First-principles data

When antifluorite Be₂C is calculated with GW (G0W0 from PBE), the calculated smallest direct gap is 5.282 eV.